Computed values

## ScWB$_3$ in Cmcm, (010) surface plane
the study of adsorption in HSE06+D4 (starting from r2SCAN's structures) results
adsorption energy of O by HSE06+D4: -2.864 eV